Calculated properties

We ran SevenNet-0 (machine-learned potential) on Co3CdN [Pm-3m, No. 221] and found that its volume of the unit cell (5 atoms) is 57.03 Å³.

When Zr2InC MAX phase [P63/mmc] is calculated with SevenNet-l3i5 (machine-learned potential), the unit cell volume (Z = 2) is 149.3 Å³.